DFT results

At the r²SCAN level, ScZr2Ru (P4mm) shows an absorption of a small sphere in water (400 to 700 nm) of 14 μm²/μm³ and an absorption of a small sphere in water (700 to 1350 nm) of 4.5 μm²/μm³.
At the r²SCAN level, ScTaSn (P4/nmm) shows an absorption of a small sphere in water (400 to 700 nm) of 15 μm²/μm³ and an absorption of a small sphere in water (700 to 1350 nm) of 4.3 μm²/μm³.
At the r²SCAN level, YAu3Zn9 (C2/m) shows an absorption of a small sphere in water (400 to 700 nm) of 19 μm²/μm³ and an absorption of a small sphere in water (700 to 1350 nm) of 2.8 μm²/μm³.
At the r²SCAN level, Sc6SbS4 (Cmcm) shows an absorption of a small sphere in water (400 to 700 nm) of 35 μm²/μm³ and an absorption of a small sphere in water (700 to 1350 nm) of 6.4 μm²/μm³.
At the r²SCAN level, MnGa (I4/mmm) shows an absorption of a small sphere in water (400 to 700 nm) of 14 μm²/μm³ and an absorption of a small sphere in water (700 to 1350 nm) of 5.6 μm²/μm³.
At the r²SCAN level, Y2Ni3AlGe4 (P-4m2) shows an absorption of a small sphere in water (400 to 700 nm) of 15 μm²/μm³ and an absorption of a small sphere in water (700 to 1350 nm) of 7.5 μm²/μm³.
At the r²SCAN level, Y3Ir2PtSn3 (P-62m) shows an absorption of a small sphere in water (400 to 700 nm) of 12 μm²/μm³ and an absorption of a small sphere in water (700 to 1350 nm) of 5.0 μm²/μm³.
According to r²SCAN, Ca2Ir2Cu (Immm) has an absorption of a small sphere in water (400 to 700 nm) of 14 μm²/μm³ and an absorption of a small sphere in water (700 to 1350 nm) of 5.0 μm²/μm³.